| crystal | symmetry | system | method | remark | result |
|---|---|---|---|---|---|
| Ti3NbN4 | Pm-3m | dilute O solute on N's site | r²SCAN | - | enthalpy of solution at saturation 0.25 eV; ΔV 1.3 Å³ per solute atom |
| tetragonal molybdenum monoboride (MoB) | I41/amd, #141 | dilute solid solution of antimony | r²SCAN | it replaces Mo | enthalpy of solution at saturation 5.37 eV; ΔV 5.7 Å³ per solute atom |
| Ce2PtIn8 | P4/mmm | dilute Si solute | r²SCAN | it replaces In | enthalpy of solution at saturation 0.78 eV; ΔV -9.2 Å³ per solute atom |
| alpha-diniobium carbide | Pnma, #62 | dilute solid solution of aluminum | r²SCAN | it replaces Nb | enthalpy of solution at saturation 1.88 eV; ΔV -2.3 Å³ per solute atom |
| WC-type niobium nitride | - | dilute solid solution of rhodium | r²SCAN | it replaces Nb | enthalpy of solution at saturation 2.61 eV; ΔV -0.2 Å³ per solute atom; impurity moment μ_imp 0.6 Bohr magnetons |
| B2 ruthenium aluminide | Pm-3m, #221 | dilute solid solution of barium | r²SCAN | it replaces Al | enthalpy of solution at saturation 4.69 eV; ΔV 12.8 Å³ per solute atom; maximum binding energy between the solute and a neighbouring vacancy 1.21 eV |
| orthorhombic Cr1 Hf1 P1 | Pnma, #62 | dilute solid solution of niobium | r²SCAN | it replaces Hf | enthalpy of solution at saturation 0.10 eV; ΔV -3.2 Å³ per solute atom |
| G-phase MnAl12 | - | dilute solid solution of cobalt | r²SCAN | it replaces Mn | enthalpy of solution at saturation 0.71 eV; ΔV -4.9 Å³ per solute atom; impurity moment μ_imp 0.6 Bohr magnetons |
| orthorhombic trinickel boride (Ni3B) | Pnma, #62 | dilute solid solution of phosphorus | r²SCAN | it replaces B | enthalpy of solution at saturation 0.30 eV; ΔV 6.6 Å³ per solute atom |
| tetragonal La3 N6 V2 | I4/mmm, #139 | dilute solid solution of iridium | r²SCAN | it replaces V | enthalpy of solution at saturation 0.96 eV; ΔV 1.2 Å³ per solute atom |
| hexagonal Al10 Mn3 | P63/mmc, #194 | dilute solid solution of arsenic | r²SCAN | it replaces Al | enthalpy of solution at saturation 1.47 eV; ΔV 0.8 Å³ per solute atom |